Computed values

NpBr2Cl2 (Cmmm) / r²SCAN+rVV10 / calculated minimum direct energy gap: 1.32 eV / bandgap calculated with spin–orbit coupling (SOC): 1.25 eV
Ba₂SrBi₂ (Ibam) / hybrid DFT (HSE06) / calculated minimum direct energy gap: 1.12 eV / bandgap calculated with spin–orbit coupling (SOC): 0.34 eV / calculated lowest direct energy gap with spin–orbit effects: 0.66 eV
AgCuF₃ (P2₁/c) / r²SCAN+U+rVV10 / calculated minimum direct energy gap: 2.20 eV
In₂TeSe₂ (I4₁md) / GW (G0W0@r²SCAN) / calculated minimum direct energy gap: 2.65 eV / quasi-particle pole strength at the valence band top: 0.76 / quasiparticle weight at the conduction band minimum: 0.79 / bandgap calculated with spin–orbit coupling (SOC): 2.49 eV / calculated lowest direct energy gap with spin–orbit effects: 2.49 eV
HoP₅ (P2₁/m) / GW (G0W0@r²SCAN) (remark: 4f levels left out) / calculated minimum direct energy gap: 1.35 eV / quasi-particle pole strength at the valence band top: 0.76 / quasiparticle weight at the conduction band minimum: 0.78
Zr4O7(O2) (P1) / hybrid DFT (HSE06) / calculated minimum direct energy gap: 5.11 eV
TbMgInCl₆ (P-31c) / hybrid DFT (HSE06) (remark: 4f levels left out) / calculated minimum direct energy gap: 4.47 eV
SrLaZnRuO₆ (Pc) / hybrid DFT (HSE06) / calculated minimum direct energy gap: 2.80 eV / calculated density: 6.58 g cm⁻³ / E_hull (compound itself excluded from the hull): -5 meV/atom
LiPrTiO₄ (P4/nmm) / hybrid DFT (HSE06) (remark: 4f levels left out) / calculated minimum direct energy gap: 4.17 eV
Li₃Bi₂ScS₆ (C2/m) / hybrid DFT (HSE06) / calculated minimum direct energy gap: 2.79 eV / bandgap calculated with spin–orbit coupling (SOC): 1.81 eV / calculated lowest direct energy gap with spin–orbit effects: 2.24 eV
Fr₂KCrF₆ (Fm-3m) / hybrid DFT (HSE06) / calculated minimum direct energy gap: 5.92 eV / bandgap calculated with spin–orbit coupling (SOC): 5.84 eV
YAgTe₂ (P3m1) / hybrid DFT (HSE06) / calculated minimum direct energy gap: 2.49 eV / calculated density: 5.87 g cm⁻³ / E_hull (compound itself excluded from the hull): 11 meV/atom [experimental value: density 6.6 g/cm³ (trigonal, CuScS2 type, X-ray)]